Simulation summary

Formula & Functional & Work of separation [J/m²] & Shortest distance across [Å] & Interface dipole [eV] \\
\hline
C2/c Nb2O5(111) on R-3m YOF(0001) & r2SCAN+rVV10 & 0.96 & 2.09 & 0.52 \\